According to r²SCAN, Mg4Ag2Zn3 [P-3m1] (remark: metallic, and in good metals electrons carry most of the heat) has a B/G of 2.63, a longitudinal sound velocity of 4.19 km/s, a shear wave velocity of 2.10 km/s, an average sound speed v$_{avg}$ of 2.36 km/s, a Debye temperature (Θ$_D$) of 271 K and a minimal lattice thermal conductivity (k$_{min}$) of 0.70 W/mK.

At the r²SCAN level, cubic perovskite SrSiO$_3$ shows a vibrational Helmholtz free energy at 50 K of 75 meV per atom, a vibrational Helmholtz free energy at 100 K of 75 meV per atom, a vibrational Helmholtz free energy at 200 K of 69 meV per atom, a vibrational Helmholtz free energy at 298 K of 57 meV per atom, a vibrational Helmholtz free energy at 600 K of -15 meV per atom and a vibrational Helmholtz free energy at 1000 K of -164 meV per atom.

According to r2SCAN+rVV10, NaCl (100) (Fm-3m) deposited on YScO$_3$ (001) (Pnma), fit 2 has an ideal work of separation of 0.591 J/m^2, a shortest interatomic distance across the interface of 2.30 Å and a dipole-induced potential shift at the interface of -1.26 eV.

At the G0W0+BSE level, octahydridosilsesquioxane (Si$_2$O$_3$H$_2$) shows a median optical transition energy of 11.56 eV.

At the r²SCAN level, LaMgPt$_2$P$_2$ [P-3m1] shows a stiffness coefficient c$_{11}$ of 233 GPa, a stiffness coefficient c$_{12}$ of 141 GPa, a stiffness coefficient c$_{13}$ of 59.8 GPa, a stiffness coefficient c$_{33}$ of 128 GPa, a stiffness coefficient c$_{44}$ of 18.3 GPa and a stiffness coefficient c$_{14}$ of 15.8 GPa.

According to HSE, MgPt$_2$Zn$_3$ [P6/mmm] has a volume per atom of 16.4 Å³ per atom.

According to r²SCAN, Y$_4$GaN$_5$ [P1] has a volume per atom of 14.3 Å³ per atom.

At the r2SCAN+SOC level, the In$_3$Al$_2$AsSb$_4$(100) surface [C2] (9.9 Å thick) (remark: doubtful: it includes the strain energy of another functional's geometry) shows a surface energy of 0.72 J/m^2.

At the r²SCAN level, TlPd$_2$F$_5$ [Imma] shows an energy above the convex hull of 11 meV per atom, a cohesive energy (E$_{coh}$) of 3.40 eV atom⁻¹, a ρ$_{calc}$ of 6.59 g/cm^3 and an E$_{form}$ (SOC) of -1.543 eV atom⁻¹.

According to r2SCAN+rVV10 with HSE06 band edges, Te on Zn's site in Cd7ZnTe8 [F-43m] has a free-to-bound emission linewidth at 300 K (electron capture in charge state +1) of 0.31 eV.

According to PBEsol+DMFT at 600 K with U = 6.6 eV and a fixed double counting, Lu2Ta5V3Fe20 [I-4m2] (u: 6.6, double counting: fixed, bands: pbesol, kelvin: 600) has a magnetic-ion share of the DMFT DOS at the gap edge where that share is smaller (0 if gapless or if a wide band sets the gap) of 0.00 %.

According to r2SCAN+rVV10, RbNa2MnS4 [I-42m] has a formation energy per atom of -1.00 eV atom⁻¹.

According to r2SCAN+rVV10 and r2SCAN, Ba$_4$BiPO [I4mm] (remark: signs depend on the cell's orientation) has a piezoelectric charge coefficient d15 of -2.7 pC/N, a piezoelectric charge coefficient d31 of -1.6 pC/N and a piezoelectric charge coefficient d33 of 4.5 pC/N.

At the GGA-PBEsol level, a 2D sheet of Sn$_2$SSe (biaxial in-plane strain ε = +0.75%) shows an ionization potential of 4.41 eV.

At the GGA-PBEsol level, NiPt [R-3m] shows a room-temperature resistivity of 4.4 μΩ·cm.

According to r²SCAN, LiTl$_2$IrO$_6$ [C2/m] has a formation energy per atom of -1.00 eV atom⁻¹.

According to r²SCAN, V$_6$Ga$_2$C [I4/mmm] has a V$_{zz}$ at the Ga nucleus of 0.44 ×10²¹ V/m², a gallium electric field gradient (EFG) asymmetry parameter of 0.00, a Ga quadrupolar coupling magnitude of 1.82 MHz, a highest Ga NQR frequency of 0.912 MHz, a V$_{zz}$ at the C nucleus of -0.88 ×10²¹ V/m² and a carbon electric field gradient (EFG) asymmetry parameter of 0.00.

According to r²SCAN, Pd$_6$SiC$_2$ [P-6] has a ρ$_{calc}$ of 9.904 g/cm^3, an average distance from each atom to its closest neighbor of 2.182 Å, a lattice parameter a of 6.786 Å, a c-axis length of 2.903 Å and a mean bond length between the Pd site and its 2 nearest neighbours of 2.149 Å.

According to HISS, MoPt$_2$Au$_2$ [P-3m1] (uniaxial strain ∥ [1-100]: +2%, transverse dimensions constant) has a computed bandgap of 0.00 eV.

At the r²SCAN level, the Lu–Si exchange defect in X1-Lu$_2$SiO$_5$ (charge: 0) shows an energy required to interchange two atoms on nearby lattice sites of 4.78 eV.

At the r²SCAN level, Sr$_3$PdCu [P2$_1$/m] shows a width of the energy range where the principal components of Re ε differ in sign of 0.00 eV and an average interband dielectric loss factor ε″ over the 800–2500 nm band of 20.

At the r2SCAN with HSE06 band edges level, Cu on the Tb site in Tb3CuSiSe7 [#173] (remark: 4f levels left out) shows a (−2/−1) thermodynamic transition level above the valence band edge of 1.05 eV and a (−2/−1) thermodynamic transition level below the conduction band edge of 1.31 eV.

At the vdW-DF-C09 level, Ta4P4TeSe3 [C2] (remark: doubtful: it includes the strain energy of another functional's geometry) shows a formation energy per atom of -0.66 eV atom⁻¹.

According to r²SCAN, Rb$_2$Zn(H$_2$P$_2$O$_7$)$_2$·2H$_2$O [P-1] has a minimum H–O interatomic distance of 0.98 Å, a minimum P–O interatomic distance of 1.50 Å, a minimum Zn–O interatomic distance of 2.06 Å and a minimum Rb–O interatomic distance of 2.89 Å.